We ran r2SCAN+rVV10 with HSE06 band edges on Ca₃SnO (100) [Pm3̄m] on top of SrTe (100) [Fm3̄m] and found that its hole barrier from the film into the substrate is 3.01 eV and its electron barrier from the substrate into the film is 1.06 eV. We ran r2SCAN+rVV10 with HSE06 band edges on P42/mnm GeO2(110) on Pa-3 RuSe2(100) and found that its hole barrier from the film into the substrate is -1.66 eV and its electron barrier from the substrate into the film is 0.863 eV. We ran r2SCAN+rVV10 with HSE06 band edges on La₄O₄Se₃ (100) [Amm2] on top of SmSI (0001) [R3̄m] (remark: 4f levels left out) and found that its hole barrier from the film into the substrate is 1.64 eV and its electron barrier from the substrate into the film is 0.691 eV. When RbTbSe₂ (101̄4) [R3̄m] on top of KHoS₂ (101̄1) [R3̄m] is calculated with r2SCAN+rVV10 with HSE06 band edges (remark: 4f levels left out), the hole barrier from the film into the substrate is 0.59 eV and the electron barrier from the substrate into the film is -0.05 eV. We ran r2SCAN+rVV10 with HSE06 band edges on Ge (111) [Fd3̄m] on top of Th₃N₄ (0001) [R3̄m] and found that its hole barrier from the film into the substrate is 0.89 eV and its electron barrier from the substrate into the film is -0.67 eV. When Immm Li2PdO2(011) on P63mc AlN(10-10) is calculated with r2SCAN+rVV10 with HSE06 band edges, the hole barrier from the film into the substrate is -1.13 eV and the electron barrier from the substrate into the film is -3.53 eV. We ran r2SCAN+rVV10 with HSE06 band edges on BaSiO₃ (001) [P2₁2₁2₁] on top of ZnS (110) [F4̄3m] and found that its hole barrier from the film into the substrate is -1.94 eV and its electron barrier from the substrate into the film is 1.11 eV. When Ge₂As₂Te₅ (0001) [P3̄m1] on top of SrS (100) [Fm3̄m] is calculated with r2SCAN+rVV10 with HSE06 band edges, the hole barrier from the film into the substrate is 0.63 eV and the electron barrier from the substrate into the film is -2.33 eV. When AlGa₃N₄ (010) [Cm] [wurtzite (11-20)] on top of AlInP₂ (100) [P4̄m2] [zincblende (110)] is calculated with r2SCAN+rVV10 with HSE06 band edges, the hole barrier from the film into the substrate is -1.46 eV and the electron barrier from the substrate into the film is 0.08 eV. We ran r2SCAN+rVV10 with HSE06 band edges on ZnTe (100) [F4̄3m] on top of MoO₃ (100) [Pnma] and found that its hole barrier from the film into the substrate is 3.05 eV and its electron barrier from the substrate into the film is 1.89 eV. We ran r2SCAN+rVV10 with HSE06 band edges on P63/mmc MoS2(0001) on P21/c La2SiO5(010) and found that its hole barrier from the film into the substrate is 1.48 eV and its electron barrier from the substrate into the film is -3.32 eV. We ran r2SCAN+rVV10 with HSE06 band edges on R-3m LiRhO2(0001) on Pnma BaI2(001) and found that its hole barrier from the film into the substrate is -0.0839 eV and its electron barrier from the substrate into the film is -0.598 eV. When Tb₂O₂Te (101) [I4/mmm] on top of AlInN₂ (010) [Pmc2₁] [wurtzite (10-10)] is calculated with r2SCAN+rVV10 with HSE06 band edges (remark: 4f levels left out), the hole barrier from the film into the substrate is 1.50 eV and the electron barrier from the substrate into the film is 0.753 eV. We ran r2SCAN+rVV10 with HSE06 band edges on NdScO₃ (001) [Pnma] on top of TiS₃ (101̄) [P2₁/m] (remark: 4f levels left out) and found that its hole barrier from the film into the substrate is -1.83 eV and its electron barrier from the substrate into the film is 3.20 eV. When Fm-3m Mg2Ge(110) on P213 RuSi(110) is calculated with r2SCAN+rVV10 with HSE06 band edges, the hole barrier from the film into the substrate is -0.37 eV and the electron barrier from the substrate into the film is -0.65 eV. We ran r2SCAN+rVV10 with HSE06 band edges on Fm-3m CaTe(100) on I-4 BAsO4(100) and found that its hole barrier from the film into the substrate is 6.63 eV and its electron barrier from the substrate into the film is 1.91 eV. We ran r2SCAN+rVV10 with HSE06 band edges on MgPdF₆ (213̄2̄) [R3̄] on top of MgF₂ (110) [P4₂/mnm] and found that its hole barrier from the film into the substrate is -0.148 eV and its electron barrier from the substrate into the film is -5.54 eV. When I41/amd HfSiO4(101) on Fm-3m MgSe(100) is calculated with r2SCAN+rVV10 with HSE06 band edges, the hole barrier from the film into the substrate is -3.12 eV and the electron barrier from the substrate into the film is 1.63 eV. When MoS₂ (0001) [R3m] on top of ThOS (001) [P4/nmm] is calculated with r2SCAN+rVV10 with HSE06 band edges, the hole barrier from the film into the substrate is 1.14 eV and the electron barrier from the substrate into the film is 0.699 eV. When La₂GeI₂ (0001) [R3̄m] on top of BaS₃ (101) [P4̄2₁m] is calculated with r2SCAN+rVV10 with HSE06 band edges, the hole barrier from the film into the substrate is -0.0152 eV and the electron barrier from the substrate into the film is -1.83 eV. When CuNbO₃ (110) [C2/m] on top of ErAuSn (100) [F4̄3m] is calculated with r2SCAN+rVV10 with HSE06 band edges (remark: 4f levels left out), the hole barrier from the film into the substrate is -2.04 eV and the electron barrier from the substrate into the film is 0.17 eV. When Pbcm TlF(100) on Cc Cu2SiS3(010) is calculated with r2SCAN+rVV10 with HSE06 band edges, the hole barrier from the film into the substrate is 0.0240 eV and the electron barrier from the substrate into the film is 1.01 eV. When ScAlN₂ (100) [Pmc2₁] [wurtzite (11-20)] on top of BiNbO₄ (010) [Pnna] is calculated with r2SCAN+rVV10 with HSE06 band edges, the hole barrier from the film into the substrate is 1.97 eV and the electron barrier from the substrate into the film is 2.04 eV. We ran r2SCAN+rVV10 with HSE06 band edges on ZrSiO₄ (110) [I4₁/amd] on top of Ga₂O₃ (100) [C2/m] and found that its hole barrier from the film into the substrate is -1.31 eV and its electron barrier from the substrate into the film is 1.01 eV. When CdS (100) [F4̄3m] on top of PbZrO₃ (001) [Pbam] is calculated with r2SCAN+rVV10 with HSE06 band edges, the hole barrier from the film into the substrate is -0.423 eV and the electron barrier from the substrate into the film is -1.85 eV. When Ca₂Si (011) [Pnma] on top of Cu₂O (110) [Pn3̄m] is calculated with r2SCAN+rVV10 with HSE06 band edges, the hole barrier from the film into the substrate is 1.43 eV and the electron barrier from the substrate into the film is 0.156 eV. We ran r2SCAN+rVV10 with HSE06 band edges on P213 FeSi(110) on F-43m AlSb(110) and found that its hole barrier from the film into the substrate is 0.06 eV and its electron barrier from the substrate into the film is -0.04 eV. We ran r2SCAN+rVV10 with HSE06 band edges on Ba₂ZnO₃ (001) [C2/c] on top of BaTiO₃ (100) [P4mm] and found that its hole barrier from the film into the substrate is -0.54 eV and its electron barrier from the substrate into the film is 0.64 eV. We ran r2SCAN+rVV10 with HSE06 band edges on Si (110) [Fd3̄m] on top of GaP (110) [F4̄3m] and found that its hole barrier from the film into the substrate is 0.352 eV and its electron barrier from the substrate into the film is -0.744 eV. As measured, the interface of Si with GaP has a valence band offset of 0.8 eV (in size, (110) face, amorphous or crystalline Si on GaP(110), photoemission) and a conduction band offset of 0.33 eV (GaP's edge is the higher, (110) face, amorphous or crystalline Si on GaP(110), photoemission). We ran r2SCAN+rVV10 with HSE06 band edges on MoS₂ (0001) [P6₃/mmc] on top of Zn₂V₂O₇ (110) [C2/m] and found that its hole barrier from the film into the substrate is 2.47 eV and its electron barrier from the substrate into the film is 0.463 eV. When AlInAs₂ (100) [P4̄m2] [zincblende (110)] on top of AlSb (100) [F4̄3m] is calculated with r2SCAN+rVV10 with HSE06 band edges, the hole barrier from the film into the substrate is -0.597 eV and the electron barrier from the substrate into the film is -0.753 eV. We ran r2SCAN+rVV10 with HSE06 band edges on Mg₃Sb₂ (0001) [P3̄m1] on top of Y₂S₃ (101̄) [P2₁/m] and found that its hole barrier from the film into the substrate is 1.83 eV and its electron barrier from the substrate into the film is 0.00 eV.